We ran DFT (PBEsol) on BaMg2Si2 in #139 and found that its square-wire resistivity ρ (w = 8 nm, T = 300 K) is 78.3 μΩ·cm.